Simulation summary

## BaAu2GaAl (I-4m2)
r2SCAN meta-GGA results
distance to the convex hull: 56 meV atom⁻¹
atomization energy per atom: 3.69 eV per atom
electronic density of states at the Fermi level N(E$_F$): 0.54 per eV per atom
bare linear specific-heat coefficient γ$_b$: 6.40 mJ/(mol K²)
ρ: 8.97 g/cc
formation energy E$_f$ calculated with spin–orbit coupling (SOC): -0.652 eV per atom

## Cr2MnRu (Pmmm)
r2SCAN meta-GGA results
distance to the convex hull: 56 meV atom⁻¹
atomization energy per atom: 4.15 eV per atom
electronic density of states at the Fermi level N(E$_F$): 0.63 per eV per atom
bare linear specific-heat coefficient γ$_b$: 5.88 mJ/(mol K²)
ρ: 8.03 g/cc

## Ac$_2$Rh (R-3m)
r2SCAN+rVV10 results
distance to the convex hull: 0.0 meV atom⁻¹
atomization energy per atom: 5.06 eV per atom
electronic density of states at the Fermi level N(E$_F$): 0.77 per eV per atom
bare linear specific-heat coefficient γ$_b$: 5.46 mJ/(mol K²)
ρ: 8.54 g/cc
formation energy E$_f$ calculated with spin–orbit coupling (SOC): -0.558 eV per atom

## CePd2Si (Pnma)
r2SCAN meta-GGA results
distance to the convex hull: 0.0 meV atom⁻¹
atomization energy per atom: 5.12 eV per atom
electronic density of states at the Fermi level N(E$_F$): 0.63 per eV per atom
bare linear specific-heat coefficient γ$_b$: 5.92 mJ/(mol K²)
ρ: 8.45 g/cc